Calculated properties

[GGA-PBEsol] AuInSn (space group P4/nmm): unit-cell volume = 144.1 Å³, number of atoms in the cell = 6, volume per atom = 24.02 Å³
[MACE-MPA-0 (machine-learned potential)] Al3B3As4Sb2 (space group P3m1): unit-cell volume = 242.0 Å³, number of atoms in the cell = 12
[MACE-MPA-0 (machine-learned potential)] LiInO2 (space group I-42d): unit-cell volume = 215.1 Å³, number of formula units Z = 4
[HSE] wolframite-type NiWO4 (remark: not the ground state): unit-cell volume (12 atoms) = 128.4 Å³